Compound	Symmetry	Method	CIE 1976 lightness	CIE a*	b* coordinate in CIELAB colour space	C* (CIELAB color)
Tb2NiAs2	P63/mmc	DFT-r2SCAN	70	1	4	4
V2MnIr3	Cmmm	DFT-r2SCAN	83	0.00	0.00	0.00
Zr4Ga3Ge	Pmm2	DFT-r2SCAN	74	0.00	3	3
Au3Ge2Sb2	P-1	DFT-r2SCAN	92	0.00	0.00	1
La2MgNi4Sb3	P-4m2	DFT-r2SCAN	74	-4	7	8
MgCuBi	P63mc	DFT-r2SCAN	83	-6	0.00	6
Hf2ZnB2	Cmmm	DFT-r2SCAN	73	-1	0.00	1
Sc3Au4Ge2Si2	Immm	DFT-r2SCAN	77	-1	1	2
Hf2Pd3Cu	P4mm	DFT-r2SCAN	67	-3	-7	7
SrAgSn	Imm2	DFT-r2SCAN	79	-3	1	3
NiPd2Pt	P4mm	DFT-r2SCAN	87	1	6	6
Rh14CuZn	P4/mmm	DFT-r2SCAN	91	1	3	4
Ca2Ag3AuGa4	P-4m2	DFT-r2SCAN	90	-3	9	9
TaVNiPt	Pmmm	DFT-r2SCAN	82	1	7	7
SrPd4Sn2	I4/mcm	DFT-r2SCAN	75	3	17	17
Ba6Bi3O2	I4/mmm	r2SCAN+rVV10	58	-1	-4	4
CaAg2P2	I4/mmm	DFT-r2SCAN	71	-3	0.00	3
HfNiCuAl	P-3m1	DFT-r2SCAN	74	-2	0.00	2
Mg8PdAg2	C2/m	DFT-r2SCAN	91	-1	1	1
SrCu2Zn2	C2/c	DFT-r2SCAN	88	-1	7	7
Sr3Pd2P3	Cmcm	DFT-r2SCAN	65	1	-1	1
LaThN2	R-3m	DFT-r2SCAN	34	13	-24	27
BaAu2InS4	I222	r2SCAN+rVV10	52	0.00	-12	12
Rb(O2)2	Cmce	DFT-r2SCAN	13	2	-6	6
Ag2Au3Ga2	C2/m	DFT-r2SCAN	89	0.00	3	3
GdB2	P6/mmm	DFT-r2SCAN	67	1	0.00	1
Sc4Bi2AsTe	P2/m	r2SCAN+rVV10	70	-1	-5	5
Ba2Pd2Cu	C2/c	DFT-r2SCAN	72	2	1	3
Mg6Ni2Sn	Immm	DFT-r2SCAN	84	0.00	-1	1
Ti3Pd2Zn	P4mm	DFT-r2SCAN	80	-1	4	4
Cu3RuS4	I-42m	DFT-r2SCAN	83	-1	11	11
BaPdIn6	P4/mmm	DFT-r2SCAN	83	1	-1	2